First-principles data

According to DFT-r2SCAN, In1 Pt2 Sb1 Ti2 in I-42d has a lattice vibrational free energy at 50 K of 30 meV atom⁻¹, a lattice vibrational free energy at 100 K of 27 meV atom⁻¹, a lattice vibrational free energy at 200 K of 8 meV atom⁻¹, a lattice vibrational free energy at 298 K of -22 meV atom⁻¹, a lattice vibrational free energy at 600 K of -156 meV atom⁻¹ and a lattice vibrational free energy at 1000 K of -393 meV atom⁻¹.